Computed values

PET-MAD-S 1.6 (machine-learned potential) gives Al5As3Se3 (space group Pmm2, No. 25) a unit cell volume of 265.0 Å³, a number of atoms in the cell of 11 and a volume per atom of 24.09 Å³.
HSE12s predicts that MoRuHg (space group I4mm, No. 107) has a cell volume of 98.87 Å³, a number of atoms in the cell of 6 and a volume per atom of 16.48 Å³.
DFT (r2SCAN) predicts that Nb3B2 (space group P4/mbm, No. 127) has a volume of the unit cell of 126.9 Å³ and a number of atoms in the cell of 10.
PBE+D3(BJ) gives body-centered tetragonal ZnO a unit cell volume (Z = 4) of 101.6 Å³ and a volume per atom of 12.70 Å³.